Calculated properties

crystal & symmetry & theory & result \\
\hline
Ag$_{4}$OS & #215 & MACE-MPA-0 (machine-learned potential) & unit-cell volume 135.3 Å³; number of formula units Z 1; volume per atom 22.55 Å³ \\
Au$_{4}$AgAl & #12 & r2SCAN meta-GGA & unit-cell volume (Z = 2) 204.2 Å³ \\
Y$_{5}$MnSi$_{3}$ & #57 & r2SCAN meta-GGA & unit-cell volume (36 atoms) 835.2 Å³; volume per atom 23.20 Å³ \\
rock-salt VC & #225 & GGA-PBE & unit-cell volume (8 atoms) 71.66 Å³; volume per atom 8.957 Å³ \\
Hg3TeI4 & R3c & r2SCAN meta-GGA & unit-cell volume (hexagonal axes) 2160 Å³; number of atoms in the cell 48; volume per atom 45.00 Å³ \\
V$_{3}$N$_{2}$ & #167 & GGA-PBEsol & unit-cell volume (hexagonal axes) 286.5 Å³; number of atoms in the cell 30 \\
VPd$_{3}$Au$_{12}$ & #123 & r2SCAN meta-GGA & unit-cell volume (Z = 1) 269.9 Å³; volume per atom 16.87 Å³ \\
Ti6C5Se & C2/m & SevenNet-0 (machine-learned potential) & unit-cell volume (Z = 2) 269.5 Å³ \\